1. rutile HfO2 (space group No. 136): PET-OMAD-S (machine-learned potential) unit cell volume 74.25 Å³, number of formula units Z 2
2. Hf12Te3S (space group No. 1): CHGNet 0.3.0 (machine-learned potential) unit cell volume (16 atoms) 342.2 Å³
3. BaRuZnGe2 (space group I-4m2): DFT-PBEsol unit cell volume (10 atoms) 208.9 Å³, volume per atom 20.89 Å³
4. In2Ga3As3Bi2 (space group No. 160): r2SCAN+SOC unit cell volume (hexagonal axes, Z = 3) 862.1 Å³